Simulation summary

Task: estimate the PET-OMat-S (machine-learned potential) result for GaMgB<sub>2</sub>C<sub>2</sub> (space group Pmm2).
Answer: cell volume V (6 atoms) 65.20 Å³

Task: estimate the PET-MAD-S 1.6 (machine-learned potential) result for Si2CGe (space group Pmn21).
Answer: cell volume V (Z = 2) 117.9 Å³

Q: What does PBEsol give for HfY<sub>2</sub>N<sub>3</sub> (space group I4/mmm)?
A: The cell volume V is 158.2 Å³, the number of atoms in the cell is 12 and the volume per atom is 13.18 Å³.

Task: estimate the BEEF-vdW result for SnZrHfC (space group P-6m2).
Answer: cell volume V 143.0 Å³ and number of formula units Z 2

Task: estimate the HSE06 result for cubic Laves phase Ir<sub>2</sub>Lu.
Answer: cell volume V (24 atoms) 414.7 Å³

Task: estimate the r2SCAN+rVV10 result for SnNi<sub>2</sub>BaSb (space group P4/nmm).
Answer: cell volume V 215.3 Å³ and number of atoms in the cell 10

Q: What does PBEsol give for MgPt5Sn (space group P4/mmm)?
A: The cell volume V is 117.2 Å³, the number of formula units Z is 1 and the volume per atom is 16.75 Å³.

Task: estimate the r2SCAN+SOC result for Ag2AuNTe4 (space group P-421m).
Answer: cell volume V 430.6 Å³ and number of formula units Z 2

Task: estimate the LAK result for Zn<sub>2</sub>SSe (space group P-4m2).
Answer: cell volume V 88.00 Å³ and number of formula units Z 1

Q: What does AM05 give for RuTiSr<sub>2</sub>O<sub>6</sub> (space group Fm-3m)?
A: The cell volume V (Z = 4) is 475.6 Å³ and the volume per atom is 11.89 Å³.

Task: estimate the SevenNet-l3i5 (machine-learned potential) result for Cu<sub>4</sub>AgIr (space group Pm).
Answer: cell volume V (6 atoms) 80.31 Å³ and volume per atom 13.38 Å³

Task: estimate the r2SCAN result for U<sub>2</sub>KS<sub>6</sub> (space group R32).
Answer: cell volume V (hexagonal axes) 787.0 Å³, number of formula units Z 3 and volume per atom 29.15 Å³

Task: estimate the vdW-DF2 result for LuCoC2 (space group Amm2).
Answer: cell volume V 98.00 Å³ and number of atoms in the cell 8

Q: What does PBE give for Hg₃SSeTe (space group Imm2)?
A: The cell volume V (Z = 2) is 301.3 Å³.

Task: estimate the AM05 result for CaLi2 (space group Fd-3m).
Answer: cell volume V (24 atoms) 658.6 Å³

Q: What does r2SCAN+rVV10 give for NbRb<sub>2</sub>Cl<sub>6</sub> (space group I4/mmm)?
A: The cell volume V (18 atoms) is 494.5 Å³.